Computed values

When Zr6N in P-31m is calculated with r²SCAN, the ΔH_f is -0.57 eV atom⁻¹. When L10 FePt in P4/mmm is calculated with PBEsol, the plasma frequency of the majority-spin carriers is 5.4 eV, the majority-spin density of states at the Fermi level is 0.20 per eV per atom, the λ (majority spin) is 0.13, the transport e-ph coupling strength of majority-spin electrons is 0.12, the Drude plasma energy ħω_p in the minority-spin channel is 3.9 eV and the density of states at the Fermi energy in the minority spin channel is 0.42 per eV per atom. When holes in the valence band of SrSc2S4 in Pnma is calculated with HSE06 + spin-orbit coupling, the thermoelectric power (TEP) at 600 K with doping of 1e+18 per cubic centimetre is 590 uV/K, the thermoelectric power (TEP) at 600 K with doping of 1e+19 per cubic centimetre is 393 uV/K, the thermoelectric power (TEP) at 600 K with doping of 1e+20 per cubic centimetre is 208 uV/K and the thermoelectric power (TEP) at 600 K with doping of 1e+21 per cubic centimetre is 86 uV/K. When half-Heusler ZrRhBi ((001) biaxial strain, ε = +2%) is calculated with PBEsol, the strain energy is 11.59 meV per atom and the ⟨σ_∥⟩ (tension positive) is 4.249 GPa.